First-principles data

Calculations on PdMg₃ in #185 with DFT-r2SCAN yield a bare plasma frequency ωpl of 5.35 eV, a vF,rms of 7.03 ×10⁵ m/s, a ρ0λ product of 13.1 ×10⁻¹⁶ Ω m², a lowest Drude plasma frequency of 5.29 eV, a largest principal plasma frequency of 5.48 eV and a ρλ along the most favorable axis of 11.9 ×10⁻¹⁶ Ω m².

With DFT-r2SCAN, we obtain for GaAg₂Ca₄ in #166 a bare plasma frequency ωpl of 2.86 eV, a vF,rms of 3.73 ×10⁵ m/s, a ρ0λ product of 25.3 ×10⁻¹⁶ Ω m², a lowest Drude plasma frequency of 2.80 eV, a largest principal plasma frequency of 2.98 eV and a ρλ along the most favorable axis of 22.6 ×10⁻¹⁶ Ω m².

With DFT-r2SCAN, we obtain for La3Pd3In2Sn in Amm2 a bare plasma frequency ωpl of 3.07 eV, a vF,rms of 3.67 ×10⁵ m/s, a ρ0λ product of 21.1 ×10⁻¹⁶ Ω m², a lowest Drude plasma frequency of 2.62 eV, a largest principal plasma frequency of 3.73 eV and a ρλ along the most favorable axis of 14.4 ×10⁻¹⁶ Ω m².

With DFT-r2SCAN, we obtain for PtFe₃Ta₂ in #194 a bare plasma frequency ωpl of 2.12 eV, a vF,rms of 1.58 ×10⁵ m/s, a ρ0λ product of 18.8 ×10⁻¹⁶ Ω m², a lowest Drude plasma frequency of 1.91 eV, a largest principal plasma frequency of 2.22 eV and a ρλ along the most favorable axis of 17.2 ×10⁻¹⁶ Ω m².

With DFT-r2SCAN, we obtain for CaAg2Zn4 in I4/mmm a bare plasma frequency ωpl of 5.36 eV, a vF,rms of 8.01 ×10⁵ m/s, a ρ0λ product of 14.5 ×10⁻¹⁶ Ω m², a lowest Drude plasma frequency of 5.20 eV, a largest principal plasma frequency of 5.43 eV and a ρλ along the most favorable axis of 14.1 ×10⁻¹⁶ Ω m².

With r²SCAN+rVV10, we obtain for MnNa₂Te₃ in #12 a bare plasma frequency ωpl of 0.99 eV, a vF,rms of 2.23 ×10⁵ m/s, a ρ0λ product of 117 ×10⁻¹⁶ Ω m², a lowest Drude plasma frequency of 0.77 eV, a largest principal plasma frequency of 1.13 eV and a ρλ along the most favorable axis of 92.9 ×10⁻¹⁶ Ω m².

Calculations on Sc₆As₂TeSe₃ in #12 with DFT-r2SCAN yield a bare plasma frequency ωpl of 2.95 eV, a vF,rms of 4.08 ×10⁵ m/s, a ρ0λ product of 24.7 ×10⁻¹⁶ Ω m², a lowest Drude plasma frequency of 2.18 eV, a largest principal plasma frequency of 3.66 eV and a ρλ along the most favorable axis of 16.9 ×10⁻¹⁶ Ω m².

With r²SCAN+rVV10, we obtain for YC in C2/m a bare plasma frequency ωpl of 2.96 eV, a vF,rms of 3.55 ×10⁵ m/s, a ρ0λ product of 21.3 ×10⁻¹⁶ Ω m², a lowest Drude plasma frequency of 2.73 eV, a largest principal plasma frequency of 3.07 eV and a ρλ along the most favorable axis of 19.5 ×10⁻¹⁶ Ω m².